## monoclinic Tl2PbNiO6 (C2, monoclinic)
r2SCAN+U results
calculated electronic band gap: 0.00 eV

## C4H6CuO6 (P21/c)
r2SCAN+rVV10 results
bulk modulus: 18 GPa

## cubic Cs2NaMoF6 (Fm-3m, cubic)
hybrid DFT (HSE06) results
calculated electronic band gap: 4.49 eV

## hexagonal Sc3Co2IrSn3 (P-62m, hexagonal)
r2SCAN + SOC results
Co orbital moment for magnetization along [120]: 0.066 μB
Ir orbital moment for magnetization along [120]: 0.008 μB

## Bi7V24SbO72 (C2)
DFT (r2SCAN) results
volume: 15.3 Å³/atom

## monoclinic USnS4 (C2/m, monoclinic)
r2SCAN+rVV10 shifted to the HSE06 gap results
zero-frequency electronic refractive index: 3.23
electronic dielectric constant: 10.5
refractive index at 589 nm: 3.55
birefringence Δn at long wavelengths: 1.161
Δn at 589 nm: 1.141
photon energy at which the direct absorption coefficient reaches 1 μm⁻¹: 1.16 eV

## monoclinic NiS6F2 (C2/m, monoclinic)
r2SCAN+rVV10 results
heat capacity per unit mass at constant volume and 298 K: 0.662 J/g·K

## tetragonal Ag2InBS4 (I-4, tetragonal)
r2SCAN + SOC results
Seebeck coefficient at zero doping and 900 K with 1/τ(E) ∝ DOS(E): -783 μV/K